First-principles data

Task: estimate the MACE-MPA-0 (machine-learned potential) result for NbCo (space group Pnma).
Answer: unit cell volume (8 atoms) 115.9 Å³

Task: estimate the r²SCAN result for Ga4Ge3 (space group P63/m).
Answer: cell volume 382.6 Å³, number of atoms in the cell 14 and volume per atom 27.33 Å³

Q: What does r²SCAN give for Pd5InAs (space group P4/mmm)?
A: The unit cell volume (7 atoms) is 113.1 Å³.

Task: estimate the PET-OMat-S (machine-learned potential) result for ZnHgSTe (space group R3m).
Answer: volume of the unit cell (hexagonal axes) 338.1 Å³, number of formula units Z 3 and volume per atom 28.18 Å³

Q: What does r2SCAN+rVV10 give for NbAsS5 (space group P-1)?
A: The cell volume V (28 atoms) is 657.7 Å³ and the volume per atom is 23.49 Å³.

Q: What does r²SCAN give for Y3CoO (space group P4/mbm)?
A: The unit cell volume (Z = 2) is 196.3 Å³ and the volume per atom is 19.63 Å³.

Task: estimate the r²SCAN result for LiBS3 (space group Aea2).
Answer: cell volume V 800.4 Å³ and number of formula units Z 8

Task: estimate the r²SCAN result for Ga7Sn (space group Fm-3m).
Answer: cell volume V (Z = 4) 618.6 Å³

Task: estimate the r2SCAN+rVV10 result for Sr2CuO2Cl (space group R-3m).
Answer: cell volume V (hexagonal axes) 376.9 Å³ and number of atoms in the cell 18

Q: What does SevenNet-l3i5 (machine-learned potential) give for Sn2TiNbO6 (space group P4/mmm)?
A: The cell volume V (Z = 1) is 130.9 Å³.

Q: What does r²SCAN give for MnAuS2 (space group R-3m)?
A: The conventional cell volume (hexagonal axes, Z = 3) is 241.1 Å³.

Task: estimate the r²SCAN result for ErNb4C5 (space group P63/mmc).
Answer: cell volume V (Z = 2) 240.2 Å³

Q: What does PBEsol give for GePb2Te3 (space group P-3m1)?
A: The conventional cell volume (6 atoms) is 184.3 Å³ and the volume per atom is 30.72 Å³.

Q: What does r²SCAN give for β-mercury sulfide?
A: The conventional cell volume (8 atoms) is 208.4 Å³.

Q: What does r²SCAN give for FeB-type lanthanum monosilicide?
A: The unit-cell volume (Z = 4) is 207.2 Å³ and the volume per atom is 25.90 Å³.

Task: estimate the r2SCAN+rVV10 result for Fr2Au (space group P-3m1).
Answer: volume of the unit cell (3 atoms) 191.5 Å³

Task: estimate the r2SCAN+D3 result for fluorite cadmium fluoride.
Answer: volume of the conventional unit cell 155.2 Å³, number of atoms in the cell 12 and volume per atom 12.93 Å³

Task: estimate the r²SCAN result for Li4Ag4In (space group I4/mmm).
Answer: unit cell volume (Z = 2) 304.0 Å³

Q: What does optB88-vdW give for YVCu2Si4 (space group P4mm)?
A: The unit cell volume (Z = 1) is 124.5 Å³.

Q: What does r2SCAN+rVV10 give for Ba(SeH)I (space group P2_12_12_1)?
A: The conventional cell volume (Z = 4) is 461.9 Å³ and the volume per atom is 28.87 Å³.

Task: estimate the r2SCAN+U result for KNaFeO3 (space group C2/c).
Answer: unit cell volume 324.2 Å³, number of formula units Z 4 and volume per atom 13.51 Å³

Task: estimate the PET-OMat-S (machine-learned potential) result for AlNbRu6 (space group P4/mmm).
Answer: conventional cell volume 115.3 Å³ and number of formula units Z 1

Q: What does PBEsol give for SrCa2In2As4 (space group C2/m)?
A: The unit cell volume is 509.2 Å³ and the number of atoms in the cell is 18.

Task: estimate the rVV10 result for C6H4ClN3 (space group P-1).
Answer: cell volume 291.3 Å³ and number of atoms in the cell 28